Computed values

| Formula | Space group | Case | Functional | Remark | Result |
|---|---|---|---|---|---|
| monoclinic CsTl2MnBr6 | P21/c, monoclinic | - | r2SCAN+U+rVV10 | - | mean Bader charge (Cs) 0.86 e; mean Bader charge (Tl) 0.67 e; mean Bader charge (Mn) 1.43 e; mean Bader charge (Br) -0.60 e |
| tetragonal YHf7TaAl3 | P4mm, tetragonal | - | DFT-r2SCAN | the magnetic order is undecided | net moment 0.06 μB per atom |
| Ba2MgBiSb | Cmc21 | - | HSE06+SOC | - | undoped Seebeck coefficient (600 K) -111 μV/K; undoped Seebeck coefficient (900 K) -101 μV/K |
| hexagonal iron diboride | P63/mmc, hexagonal | - | DFT-r2SCAN | - | bulk modulus 263 GPa |
| monoclinic Fe3PtP4 | Pm, monoclinic | - | DFT-r2SCAN | metallic, and in good metals electrons carry most of the heat | bulk over shear modulus 1.81; longitudinal sound speed 6.47 km/s; transverse sound speed 3.64 km/s; mean sound speed 4.05 km/s; Debye temperature 525 K; minimum lattice thermal conductivity 1.4 W/(m K) |
| monoclinic Ta2Se3 | P21/m, monoclinic | (010) biaxial strain, ε = -3% | DFT-r2SCAN | - | volume 19.6 Å³ per atom |
| tetragonal MgZr6In | P4/mmm, tetragonal | - | DFT-r2SCAN | - | mean interband ε2 from 800 to 2500 nm 51 |
| orthorhombic DyYS2Br2 | Pmm2, orthorhombic | - | r2SCAN+rVV10 | 4f levels left out | calculated band gap 3.18 eV |
| CeAu4Zn2 | I4/mmm | - | DFT-r2SCAN | - | electrons per atom (filled shells, Zn 3d) 10; band centre from the Fermi level (filled shells, Zn 3d) -7.66 eV |
| rhombohedral NaLuO2 | R-3m, rhombohedral | neutral oxygen-site vacancy (V_O) | DFT-r2SCAN | - | change of the net moment by a vacancy 0.00 μB |
| ErSi/β-Ga2O3(100) | - | - | DFT-r2SCAN | - | interface energy -4.09 J/m² |
| hexagonal Ru5Ni | P-6m2, hexagonal | +3.6% strain applied along the [1-100] axis | DFT-r2SCAN | - | volume 13.3 Å³ per atom |
| Ba2ZrTaS6 | P21/c | - | DFT-r2SCAN | - | energy of formation -1.92 eV per atom |
| Rh4Sn3Bi | Pm | - | DFT-r2SCAN | - | calculated band gap 0.00 eV |
| monoclinic VSF3 | P21/c, monoclinic | - | r2SCAN+U | - | Neel temperature 22 K; mean field temperature 63 K; Curie Weiss temperature -55 K; magnon bandwidth 15 meV; fastest magnon speed 6.7 km/s; slowest magnon speed 2.6 km/s |
| a-HfO2–crystalline Ta3NbC4 interface | - | - | DFT-r2SCAN | a learned potential made the glass | work function of the parted electrode 3.570 eV; unrelaxed work of separation 2.036 J/m² |
| triclinic Ag2PdRuF8 | P-1, triclinic | - | DFT-r2SCAN | - | vibrational free energy (50 K) 44 meV/atom; vibrational free energy (100 K) 40 meV/atom; vibrational free energy (200 K) 22 meV/atom; vibrational free energy (298 K) -5 meV/atom; vibrational free energy (600 K) -128 meV/atom; vibrational free energy (1000 K) -349 meV/atom |
| D1a MoNi4 | - | (001) biaxial strain, ε = +3% | AM05 | - | density of states within about 0.2 eV of the Fermi level 0.990 states/eV per atom |
| tetragonal K2NaIrCl6 | I4/m, tetragonal | - | r2SCAN+rVV10 | - | hole mass (in the ab plane) 3.3 m_e; hole mass (along c) 5.8 m_e |
| LaAuO3 | Pbcm | (100) surface, ending in LaO2 over O, from the bulk band edges | DFT-r2SCAN | - | surface ionization energy 5.27 eV |
| orthorhombic BaTbMn2O6 | Cmmm, orthorhombic | - | r2SCAN+U | - | mean Bader charge (Ba) 1.56 e; mean Bader charge (Tb) 2.23 e; mean Bader charge (Mn) 1.89 e; mean Bader charge (O) -1.26 e |
| rhombohedral Ba2Pd6SnP | R-3m, rhombohedral | - | DFT-r2SCAN | - | states at the Fermi level 0.42 per eV per atom |
| orthorhombic Y3GaTe6 | Cmc21, orthorhombic | - | r2SCAN+rVV10 | - | mean electron mass 0.57 electron masses |
| tetragonal Sc5PdAg4 | P4/mmm, tetragonal | - | DFT-r2SCAN | - | absorption of a small sphere in water (400 to 700 nm) 28 μm²/μm³; absorption of a small sphere in water (700 to 1350 nm) 10 μm²/μm³ |